Pm2PrCe3N6 in C2/m by r²SCAN => D(EF) 0.52 per eV per atom